Simulation summary

We ran r²SCAN+SOC on magnesium aluminate (space group R3m, no. 160) and found that its SOC-induced valence-band spin splitting is 0.00 meV and its magnitude of the conduction-band spin splitting is 0.00 meV.

We ran HSE06 hybrid DFT on Sr₈V₆O₁₉ (space group C2, no. 5) and found that its calculated energy gap is 1.27 eV.

When valence-band holes in Ba₄Ti₃O₁₀ (space group I4/mmm, no. 139) is calculated with HSE06+SOC, the largest ratio of power factor to scattering time at 300 K is 20 ×10¹⁰ W/(m K² s), the largest ratio of power factor to scattering time at 600 K is 37 ×10¹⁰ W/(m K² s) and the largest ratio of power factor to scattering time at 900 K is 47 ×10¹⁰ W/(m K² s).

We ran r2SCAN meta-GGA on Ca₂ZnO₃ (space group P3̄m1, no. 164) and found that its cell volume per atom is 12.3 Å3/atom.

We ran r2SCAN meta-GGA on MgRuSn₄ (space group I4/mcm, no. 140) and found that its shear modulus μ is 56.8 GPa, its E is 139 GPa, its Poisson's ratio σ is 0.23, its volumetric mass density is 7.68 g/cm³, its inverse volume compressibility is 84.6 GPa and its elastic anisotropy index Aᵁ is 0.08.

When Cs2TcI5Cl (space group I4mm) is calculated with r²SCAN+rVV10, the conduction-band effective mass is 2.90 m_e.

When LuAgSi (space group P6̄2m, no. 189) is calculated with r2SCAN meta-GGA, the interband imaginary permittivity ε″ at 0.5 eV is 23, the interband imaginary permittivity ε″ at 0.75 eV is 15, the interband imaginary permittivity ε″ at 1 eV is 18, the interband imaginary permittivity ε″ at 1.25 eV is 26, the interband imaginary permittivity ε″ at 1.5 eV is 24 and the interband imaginary permittivity ε″ at 2 eV is 18.

When Fe₃Rh₄Zn (space group R3̄m, no. 166) is calculated with r2SCAN meta-GGA, the d ln μ/d ln V of the magnetic moment μ is 0.27 and the inverse volume compressibility is 212 GPa.

We ran r2SCAN meta-GGA on TaSi (space group Pnma) and found that its formation energy per atom is -0.52 eV per atom.

We ran r2SCAN meta-GGA on the LaNi₃/Ge (111) metal-semiconductor junction and found that its energy per unit interface area is -0.83 J/m2.

When GdFe5P3 (space group Pnma) is calculated with r2SCAN meta-GGA, the average Bader volume of Gd is 15.4 Å^3, the average Bader volume of Fe is 11.1 Å^3 and the average Bader volume of P is 16.8 Å^3.

When K₂AlH₄F (space group P4/mmm, no. 123) is calculated with AFQMC on cohesion (with the RPA's size correction), the AFQMC cohesive energy is 2.86 eV per atom and the fraction of the cohesive energy due to electron correlation is 26 %.